{"formula": "zincblende indium(III) phosphide", "sg": "F-43m, No. 216", "xc": "HSE06+D3", "highest Γ-point phonon frequency including LO-TO splitting [cm-1]": 358, "long-wavelength LO phonon frequency ωLO [cm-1]": 358, "lab value": "zone-centre LO phonon 345 cm⁻¹ (bulk reference value)"}
{"formula": "palmierite-type barium orthovanadate", "xc": "BLYP", "highest Γ-point phonon frequency including LO-TO splitting [cm-1]": 888}
{"formula": "SrFe2As2", "sg": "I4/mmm", "xc": "vdW-DF2", "remark": "the same as without the splitting, since it is a metal in vdW-DF2", "highest Γ-point phonon frequency including LO-TO splitting [cm-1]": 233}
{"formula": "rutile stannic oxide", "xc": "PBE0", "highest Γ-point phonon frequency including LO-TO splitting [cm-1]": 778}